Task: estimate the HSE06 hybrid DFT result for La₄N₂Te₂S (C2/m, monoclinic).
Answer: calculated least direct gap 1.22 eV, calculated band gap with spin-orbit coupling 1.10 eV and calculated least direct gap with spin-orbit coupling 1.10 eV

Q: What does HSE06 hybrid DFT give for LiLa₂Cr₃O₁₂C₂ (P-1, triclinic)?
A: The calculated least direct gap is 4.73 eV.

Task: estimate the HSE06 hybrid DFT result for K3La2AcSe6 (C2/m).
Answer: calculated least direct gap 3.29 eV, calculated band gap with spin-orbit coupling 2.93 eV and calculated least direct gap with spin-orbit coupling 3.23 eV

Q: What does HSE06 hybrid DFT give for SrCu2TiS4 (P3121)?
A: The calculated least direct gap is 2.32 eV, the calculated band gap with spin-orbit coupling is 2.25 eV, the density is 3.80 g/cm³ and the energy above competing phases is 25 meV/atom.

Q: What does HSE06 hybrid DFT give for NbAgK₂S₄ (Fddd, orthorhombic)?
A: The calculated least direct gap is 3.06 eV and the calculated band gap with spin-orbit coupling is 3.06 eV.

Task: estimate the HSE06 hybrid DFT result for BeNaB₃O₆ (Pna2₁, orthorhombic).
Answer: calculated least direct gap 7.20 eV and calculated band gap with spin-orbit coupling 7.18 eV

Task: estimate the HSE06 hybrid DFT result for C17H17BrO3 (P-1).
Answer: calculated least direct gap 4.64 eV and calculated band gap with spin-orbit coupling 4.58 eV

Task: estimate the r2SCAN+rVV10 result for CdZn4Te5 (P3m1).
Answer: calculated least direct gap 1.42 eV and calculated band gap with spin-orbit coupling 1.15 eV

Q: What does HSE06 hybrid DFT give for AgYSrS₃ (Pnma, orthorhombic)?
A: The calculated least direct gap is 2.38 eV and the calculated band gap with spin-orbit coupling is 2.38 eV.

Task: estimate the HSE06 hybrid DFT result for BaSbF₇ (P-1, triclinic).
Answer: calculated least direct gap 5.66 eV, calculated band gap with spin-orbit coupling 5.66 eV and calculated least direct gap with spin-orbit coupling 5.66 eV

Task: estimate the HSE06 hybrid DFT result for Rb2TiBr6 (Fm-3m).
Answer: calculated least direct gap 2.63 eV and calculated band gap with spin-orbit coupling 2.52 eV

Task: estimate the HSE06+D3 result for KBC₂NH₉ (P2₁/c, monoclinic).
Answer: calculated least direct gap 5.11 eV, density 1.21 g/cm³ and energy above competing phases 144 meV/atom